Simulation summary

1. 2H-SiC, -2.4% strain applied along the [0001] axis: DFT-PBEsol strain energy 10.25 meV atom⁻¹, uniaxial tensile stress (negative in compression) -13.22 GPa
2. AlYO$_{3}$ (space group R-3c), ε$_{biax}$ = +3% in the (0001) plane: PET-OMat-S (machine-learned potential) strain energy 26.18 meV atom⁻¹, mean biaxial stress (tension positive) 12.93 GPa